* Be4VS5 (space group P3m1): r²SCAN+rVV10 cell volume (Z = 1) 147.8 Å³
* Fe7SnN2 (space group P4/mmm): r²SCAN cell volume 115.4 Å³, number of formula units Z 1
* rock-salt YN (space group Fm-3m): PET-OMat-S (machine-learned potential) cell volume (Z = 4) 117.9 Å³, volume per atom 14.74 Å³
* LaHf2Co9 (space group R-3m): r²SCAN cell volume (hexagonal axes, 36 atoms) 503.3 Å³
* MgAl2ZrO6 (space group P4/mmm): GGA-PBEsol cell volume (Z = 1) 94.96 Å³
* ZrBr (space group P-6m2): GGA-PBE cell volume 112.8 Å³, number of formula units Z 2, volume per atom 28.21 Å³
* Gd3FeO6 (space group Cmc21): r²SCAN+U cell volume 556.4 Å³, number of atoms in the cell 40, volume per atom 13.91 Å³
* Rb2LaLuS4 (space group C2/m): GGA-PBE cell volume (16 atoms) 460.3 Å³
* MoOS (space group F-43m): CHGNet 0.3.0 (machine-learned potential) cell volume 172.4 Å³, number of formula units Z 4
* NaInSe2 (space group P-3m1): SOGGA11 cell volume (Z = 1) 100.6 Å³
* SnZr3S4Se4 (space group P3m1): r²SCAN+D3(BJ) cell volume (Z = 1) 294.1 Å³, volume per atom 24.51 Å³
* Cs2CuCl5 (space group I4mm): r²SCAN+rVV10 cell volume 497.1 Å³, number of formula units Z 2
* ordered In0.4Ga0.4Al0.2Sb (space group I-4m2): r²SCAN cell volume (20 atoms) 628.3 Å³
* Zn2Te3O8 (space group C2/c): GGA-PBEsol cell volume 756.6 Å³, number of atoms in the cell 52
* SbSeI (space group Pnma): r²SCAN-L cell volume 407.6 Å³, number of formula units Z 4, volume per atom 33.97 Å³
* pyrochlore Lu2Zr2O7 (space group Fd-3m): MACE-MPA-0 (machine-learned potential) cell volume (88 atoms) 1143 Å³
* In3Hf6N4 (space group P-6m2): r²SCAN cell volume 205.5 Å³, number of atoms in the cell 13, volume per atom 15.81 Å³
* Nb2O5 (space group Pmmn): r²SCAN cell volume (Z = 2) 196.4 Å³
* Sr2BiNbO6 (space group P4/mmm): GGA-PBE cell volume 160.7 Å³, number of formula units Z 1
* TiPdGe (space group P-62m): vdW-DF3-opt2 cell volume (9 atoms) 139.4 Å³, volume per atom 15.48 Å³
* Ag2InSnSb2 (space group Cm): r²SCAN-L cell volume (Z = 2) 291.5 Å³
* Ni3Ag6InSb (space group Cm): PET-OMat-S (machine-learned potential) cell volume (Z = 2) 364.9 Å³
* C15 HfW2 (space group Fd-3m): GGA-PBE cell volume 442.2 Å³, number of formula units Z 8
* SnBi4S7 (space group P-3m1): vdW-DF-cx cell volume 307.6 Å³, number of atoms in the cell 12